First-principles data

Formula, Space group, Case, Theory, Result
Ta3W2V, P4/mmm, -, HSE, lowest Γ-point phonon frequency excluding acoustic modes (imaginary reported as negative) 53.88 cm⁻¹
BeCd3O4, I-42m, on the lattice of BeZn3O4, r2SCAN+D3(BJ), lowest Γ-point phonon frequency excluding acoustic modes (imaginary reported as negative) -109.2 cm⁻¹
CeMg2Si2-type BaPd2As2, -, -, HSE, lowest Γ-point phonon frequency excluding acoustic modes (imaginary reported as negative) 76.52 cm⁻¹
WAs2, P6_422, -, GGA-PBEsol, lowest Γ-point phonon frequency excluding acoustic modes (imaginary reported as negative) -85.80 cm⁻¹
Fe3Ge, Pm-3m, "+1.6% biaxial strain parallel to (001), zero out-of-plane strain", GGA-PBEsol, lowest Γ-point phonon frequency excluding acoustic modes (imaginary reported as negative) 161.8 cm⁻¹
TlRhSe2, R-3m, -, r²SCAN, lowest Γ-point phonon frequency excluding acoustic modes (imaginary reported as negative) 29.63 cm⁻¹
Sc2InAl2N5, C2/m, +1% biaxial strain in the (001) plane, GGA-PBEsol, lowest Γ-point phonon frequency excluding acoustic modes (imaginary reported as negative) 137.4 cm⁻¹; mean electronic dielectric constant ε∞ 7.922; directionally averaged long-wavelength refractive index 2.814
ScTeH, P-6m2, -, PET-OMat-S (machine-learned potential), lowest Γ-point phonon frequency excluding acoustic modes (imaginary reported as negative) 210.9 cm⁻¹
In4Al2AsSb5, P3m1, under biaxial strain of +1% in the (0001) plane, GGA-PBEsol, lowest Γ-point phonon frequency excluding acoustic modes (imaginary reported as negative) 24.20 cm⁻¹
L12 Ni3Ge, -, "-4.5% biaxial strain parallel to (111), zero out-of-plane strain", GGA-PBEsol, lowest Γ-point phonon frequency excluding acoustic modes (imaginary reported as negative) 191.9 cm⁻¹
rutile-type ZrO2, P42/mnm, at 4 GPa, rigid-ion Morse (force field), lowest Γ-point phonon frequency excluding acoustic modes (imaginary reported as negative) 128.6 cm⁻¹
InGa5AlP7, R3m, -, PET-OMat-S (machine-learned potential), lowest Γ-point phonon frequency excluding acoustic modes (imaginary reported as negative) 40.17 cm⁻¹; mean phonon thermal conductivity κph at a temperature of 300 K 31.79 W/m-K; basal-plane (⊥ c) lattice thermal conductivity at room temperature 37.59 W/m-K; phonon thermal conductivity along the c-axis at room temperature 20.19 W/m-K; isotropic average of the lattice thermal conductivity tensor at room temperature in the absence of isotopic disorder 32.93 W/m-K